DFT results

DFT-r2SCAN predicts that tetragonal strontium iron cobalt silicide (SrFeCoSi2) (space group I-4m2) (remark: metallic, and in good metals electrons carry most of the heat) has a B/G of 1.07, a longitudinal speed of sound of 5.41 km/s, a transverse acoustic velocity of 3.49 km/s, a mean sound speed of 3.83 km/s, a Debye temperature θ_D of 443 K and a minimum lattice thermal conductivity of 1.0 W/(m·K). DFT-r2SCAN predicts that tetragonal Sc-Ni-Ag compound Sc5Ni4Ag (space group P4/mmm) has a calculated E_g of 0.00 eV.